Computed values

According to r2SCAN, lanthanum platinum bismuthide (#186) has a unit-cell volume (Z = 2) of 159.5 Å³.

At the SCAN level, In<sub>5</sub>IrLa (#123) shows a volume of the unit cell (Z = 1) of 166.8 Å³ and a volume per atom of 23.83 Å³.

According to LDA, Al3P2Sb (P3m1) has a unit cell volume (6 atoms) of 135.4 Å³.

According to r²SCAN+rVV10, C13H8CuN4O6 (P-1) has a conventional cell volume of 620.2 Å³, a number of formula units Z of 2 and a volume per atom of 9.690 Å³.

According to r2SCAN, B<sub>3</sub>Zr<sub>5</sub> (#140) has a volume of the unit cell (32 atoms) of 505.9 Å³.

According to r2SCAN, CdS<sub>3</sub>TeZn<sub>3</sub> (#44) has a unit cell volume of 738.8 Å³ and a number of formula units Z of 4.

According to r2SCAN, NbAu5 (Cmmm) has a conventional cell volume of 211.8 Å³ and a number of formula units Z of 2.

At the r2SCAN level, As<sub>2</sub>Cu<sub>2</sub>KNa<sub>3</sub> (#6) shows a volume of the conventional unit cell of 180.6 Å³ and a number of formula units Z of 1.

According to r²SCAN+rVV10, Al<sub>2</sub>CO<sub>5</sub> (#14) has a cell volume V of 324.8 Å³, a number of formula units Z of 4 and a volume per atom of 10.15 Å³.

According to r2SCAN, chalcopyrite ZnSnP2 (I-42d) has a volume of the unit cell of 361.6 Å³ and a number of formula units Z of 4.

According to r2SCAN, YPdPtAl (P63mc) has a conventional cell volume of 149.4 Å³, a number of atoms in the cell of 8 and a volume per atom of 18.67 Å³.

According to MS2, beryllium aluminium oxide (#62) has a conventional cell volume of 227.1 Å³ and a number of formula units Z of 4.

According to PW91+U, pyrochlore lead pyrotantalate has a unit cell volume of 1260 Å³, a number of formula units Z of 8 and a volume per atom of 14.32 Å³.

At the r2SCAN level, Mn2ZnC (R-3m) shows a unit cell volume (hexagonal axes) of 135.5 Å³, a number of atoms in the cell of 12 and a volume per atom of 11.29 Å³.

At the rev-vdW-DF2 level, actinium oxybromide (#129) shows a unit cell volume (6 atoms) of 138.2 Å³.

At the rev-vdW-DF2 level, GaMo<sub>6</sub>Si (#200) shows a volume of the unit cell of 118.6 Å³ and a number of atoms in the cell of 8.

At the PBEsol level, HfV2O6 (C2) shows a cell volume V (18 atoms) of 363.3 Å³.

According to r²SCAN+rVV10, FIn<sub>3</sub>Ir (#65) has a unit cell volume of 529.0 Å³ and a number of atoms in the cell of 20.

According to PBEsol, Ta<sub>5</sub>V (#164) has a unit cell volume (6 atoms) of 101.7 Å³.

According to r2SCAN, MoSn<sub>2</sub> (#180) has a volume of the conventional unit cell of 175.1 Å³ and a number of atoms in the cell of 9.

At the PET-OMat-S (machine-learned potential) level, AcAsN<sub>3</sub>PZn<sub>2</sub> (#8) shows a cell volume of 252.9 Å³ and a number of atoms in the cell of 16.

At the PBEsol level, CdO (Fm-3m) shows a cell volume of 104.0 Å³ and a number of atoms in the cell of 8.

At the SevenNet-0 (machine-learned potential) level, Ge<sub>2</sub>Sn (#119) shows a volume of the conventional unit cell (Z = 4) of 334.5 Å³.

According to HSE06, AgAuGa<sub>2</sub>Se<sub>4</sub> (#82) has a unit cell volume (16 atoms) of 397.9 Å³.

According to rVV10, AsBrS (#11) has a unit cell volume (Z = 2) of 155.3 Å³.

According to r2SCAN, Co<sub>6</sub>InN<sub>3</sub> (#65) has a volume of the unit cell (Z = 12) of 1957 Å³.

At the PBEsol level, zircon-type LuPO4 (I41/amd) shows a unit cell volume (24 atoms) of 274.8 Å³.

According to PBE+D3(BJ), Sb<sub>2</sub>Se<sub>2</sub>Te (#160) has a unit cell volume (hexagonal axes) of 417.7 Å³ and a number of atoms in the cell of 15.

According to r2SCAN, CsK<sub>2</sub>P (#225) has a cell volume of 534.7 Å³, a number of formula units Z of 4 and a volume per atom of 33.42 Å³.

According to MACE-MPA-0+D3(BJ) (machine-learned potential), In4TeSeS2 (P3m1) has a unit-cell volume of 238.2 Å³ and a number of formula units Z of 1.

According to PET-OMat-S (machine-learned potential), Ba<sub>2</sub>FeO<sub>6</sub>Sn (#225) has a conventional cell volume of 562.4 Å³, a number of atoms in the cell of 40 and a volume per atom of 14.06 Å³.

According to optB86b-vdW, C<sub>4</sub>Nb<sub>3</sub>Ti (#65) has a conventional cell volume of 176.8 Å³ and a number of atoms in the cell of 16.